Simulation summary

Formula, Symmetry, Method, Result
SrPt3Ge2, P63/mmc, r2SCAN meta-GGA, unscreened free-carrier plasma energy ħω_p 5.86 eV; lowest of the three principal unscreened plasma energies 1.76 eV; lowest plasmon energy 13.43 eV; plasmonic figure of merit −ε′/ε″ at 633 nm 0.09; solar absorptivity of the opaque material 39 %
PtRh2S4, "Fd-3m, cubic", r2SCAN meta-GGA, unscreened free-carrier plasma energy ħω_p 3.13 eV; lowest plasmon energy 5.74 eV; solar absorptivity of the opaque material 53 %; visible light transmittance of a 10 nm film 26 %; average interband ε₂ between 800 and 2500 nm 12
BaSn2, "I41/amd, tetragonal", r2SCAN meta-GGA, unscreened free-carrier plasma energy ħω_p 2.93 eV; lowest of the three principal unscreened plasma energies 2.44 eV; lowest plasmon energy 10.65 eV; solar absorptivity of the opaque material 49 %; visible light transmittance of a 10 nm film 38 %; spectral width of the hyperbolic regime 0.00 eV
Ba4Ag3, R-3m, r2SCAN meta-GGA, unscreened free-carrier plasma energy ħω_p 2.82 eV; lowest plasmon energy 2.02 eV; width of the transparent window on the high-energy side of the plasmon 0.00 eV; plasmonic figure of merit −ε′/ε″ at 633 nm 0.36; solar absorptivity of the opaque material 47 %; visible light transmittance of a 10 nm film 56 %
PtAu, "R-3m, rhombohedral", r2SCAN meta-GGA, unscreened free-carrier plasma energy ħω_p 7.04 eV; lowest of the three principal unscreened plasma energies 6.45 eV; plasmonic figure of merit −ε′/ε″ at 633 nm 0.52; solar absorptivity of the opaque material 29 %; visible light transmittance of a 10 nm film 23 %; spectral width of the hyperbolic regime 0.00 eV
CaZnBi2, I4/mmm, r2SCAN+rVV10, unscreened free-carrier plasma energy ħω_p 4.36 eV; lowest of the three principal unscreened plasma energies 1.12 eV; lowest plasmon energy 13.56 eV; solar absorptivity of the opaque material 45 %; visible light transmittance of a 10 nm film 23 %; spectral width of the hyperbolic regime 1.05 eV
ScHfGa3, Cmcm, r2SCAN meta-GGA, unscreened free-carrier plasma energy ħω_p 4.41 eV; lowest of the three principal unscreened plasma energies 3.08 eV; lowest plasmon energy 15.86 eV; solar absorptivity of the opaque material 45 %; visible light transmittance of a 10 nm film 25 %; spectral width of the hyperbolic regime 0.00 eV
Ga5Al2, "P4/mbm, tetragonal", r2SCAN meta-GGA, unscreened free-carrier plasma energy ħω_p 9.20 eV; lowest plasmon energy 14.29 eV; plasmonic figure of merit −ε′/ε″ at 633 nm 2.5; solar absorptivity of the opaque material 9 %; visible light transmittance of a 10 nm film 9 %; spectral width of the hyperbolic regime 0.00 eV
Ba2Pt3AuGa4, "P-4m2, tetragonal", r2SCAN meta-GGA, unscreened free-carrier plasma energy ħω_p 4.21 eV; lowest of the three principal unscreened plasma energies 2.63 eV; lowest plasmon energy 11.64 eV; plasmonic figure of merit −ε′/ε″ at 633 nm 0.73; solar absorptivity of the opaque material 35 %; visible light transmittance of a 10 nm film 32 %
LaNiGa2, "Cmmm, orthorhombic", r2SCAN meta-GGA, unscreened free-carrier plasma energy ħω_p 4.00 eV; lowest of the three principal unscreened plasma energies 2.02 eV; lowest plasmon energy 13.35 eV; plasmonic figure of merit −ε′/ε″ at 633 nm 0.07; solar absorptivity of the opaque material 45 %; visible light transmittance of a 10 nm film 32 %
ZnNb2Se4, "C2/m, monoclinic", r2SCAN meta-GGA, unscreened free-carrier plasma energy ħω_p 2.01 eV; lowest of the three principal unscreened plasma energies 1.43 eV; lowest plasmon energy 20.40 eV; solar absorptivity of the opaque material 64 %; visible light transmittance of a 10 nm film 46 %; spectral width of the hyperbolic regime 0.00 eV
YScPt6, "P4/mmm, tetragonal", r2SCAN meta-GGA, unscreened free-carrier plasma energy ħω_p 4.66 eV; lowest of the three principal unscreened plasma energies 4.33 eV; lowest plasmon energy 12.38 eV; solar absorptivity of the opaque material 43 %; visible light transmittance of a 10 nm film 11 %; spectral width of the hyperbolic regime 0.00 eV
La2RhTe, "R-3m, rhombohedral", r2SCAN+rVV10, unscreened free-carrier plasma energy ħω_p 3.59 eV; lowest of the three principal unscreened plasma energies 3.47 eV; lowest plasmon energy 11.57 eV; solar absorptivity of the opaque material 60 %; visible light transmittance of a 10 nm film 34 %; spectral width of the hyperbolic regime 0.00 eV
LaIrP, P213, r2SCAN meta-GGA, unscreened free-carrier plasma energy ħω_p 1.59 eV; lowest plasmon energy 15.12 eV; solar absorptivity of the opaque material 50 %; visible light transmittance of a 10 nm film 20 %; average interband ε₂ between 800 and 2500 nm 22
Sc2GaGe2, Immm, r2SCAN meta-GGA, unscreened free-carrier plasma energy ħω_p 4.55 eV; lowest of the three principal unscreened plasma energies 3.13 eV; lowest plasmon energy 15.35 eV; solar absorptivity of the opaque material 44 %; visible light transmittance of a 10 nm film 25 %; spectral width of the hyperbolic regime 0.00 eV
TiCoSi, "P-62m, hexagonal", r2SCAN meta-GGA, unscreened free-carrier plasma energy ħω_p 1.89 eV; lowest of the three principal unscreened plasma energies 0.68 eV; lowest plasmon energy 18.61 eV; solar absorptivity of the opaque material 45 %; visible light transmittance of a 10 nm film 15 %; spectral width of the hyperbolic regime 0.00 eV
Sr2Ni4InSn3, "P-4m2, tetragonal", r2SCAN meta-GGA, unscreened free-carrier plasma energy ħω_p 4.30 eV; lowest of the three principal unscreened plasma energies 3.46 eV; lowest plasmon energy 12.40 eV; plasmonic figure of merit −ε′/ε″ at 633 nm 0.63; solar absorptivity of the opaque material 38 %; visible light transmittance of a 10 nm film 41 %
Ta4CoSi, "P4/mcc, tetragonal", r2SCAN meta-GGA, unscreened free-carrier plasma energy ħω_p 2.39 eV; lowest of the three principal unscreened plasma energies 2.18 eV; lowest plasmon energy 21.15 eV; solar absorptivity of the opaque material 44 %; visible light transmittance of a 10 nm film 17 %; spectral width of the hyperbolic regime 0.00 eV
PrAgAs2, Pnma, r2SCAN meta-GGA, unscreened free-carrier plasma energy ħω_p 2.26 eV; lowest of the three principal unscreened plasma energies 0.73 eV; lowest plasmon energy 14.18 eV; solar absorptivity of the opaque material 54 %; visible light transmittance of a 10 nm film 26 %; spectral width of the hyperbolic regime 0.10 eV
AgZn2MnS4, "I-42m, tetragonal", r2SCAN meta-GGA, unscreened free-carrier plasma energy ħω_p 2.09 eV; lowest of the three principal unscreened plasma energies 1.65 eV; lowest plasmon energy 1.47 eV; width of the transparent window on the high-energy side of the plasmon 0.00 eV; solar absorptivity of the opaque material 76 %; visible light transmittance of a 10 nm film 91 %
La2Rh5P2, "P4/mmm, tetragonal", r2SCAN meta-GGA, unscreened free-carrier plasma energy ħω_p 3.30 eV; lowest plasmon energy 12.54 eV; plasmonic figure of merit −ε′/ε″ at 633 nm 0.05; solar absorptivity of the opaque material 43 %; visible light transmittance of a 10 nm film 25 %; spectral width of the hyperbolic regime 0.00 eV
Y8AsP3Te3, "R-3m, rhombohedral", r2SCAN+rVV10, unscreened free-carrier plasma energy ħω_p 2.69 eV; lowest of the three principal unscreened plasma energies 1.77 eV; lowest plasmon energy 15.89 eV; solar absorptivity of the opaque material 61 %; visible light transmittance of a 10 nm film 58 %; spectral width of the hyperbolic regime 0.00 eV
HfNbN2, "Pbcm, orthorhombic", r2SCAN meta-GGA, unscreened free-carrier plasma energy ħω_p 3.78 eV; lowest of the three principal unscreened plasma energies 1.76 eV; lowest plasmon energy 1.86 eV; width of the transparent window on the high-energy side of the plasmon 0.00 eV; solar absorptivity of the opaque material 53 %; visible light transmittance of a 10 nm film 35 %
SrMgGa2Al, "I-4m2, tetragonal", r2SCAN meta-GGA, unscreened free-carrier plasma energy ħω_p 4.36 eV; lowest of the three principal unscreened plasma energies 3.22 eV; lowest plasmon energy 12.57 eV; solar absorptivity of the opaque material 44 %; visible light transmittance of a 10 nm film 18 %; spectral width of the hyperbolic regime 0.10 eV